Computed values

In2RhLa in Cmcm, no. 63
functional: rev-vdW-DF2
cell volume: 375.9 Å³
number of atoms in the cell: 16
volume per atom: 23.50 Å³

Ga4CuIr3La2 in P-4m2, no. 115
functional: PET-OMat-S (machine-learned potential)
cell volume (10 atoms): 192.6 Å³
volume per atom: 19.26 Å³